Crystal & Symmetry & Functional & Lowest optical phonon at the zone centre (negative if imaginary) [cm⁻¹] \\
\hline
Ca2IrPt3 & R-3m & optB88-vdW & 59.15 \\